Simulation summary

r2SCAN predicts that Bi5CuS8 (C2) has an upper bound to the double-well depth of the polar distortion of 11.5 meV/atom and an energy of the nonpolar reference structure relative to the polar phase of 11.5 meV/atom.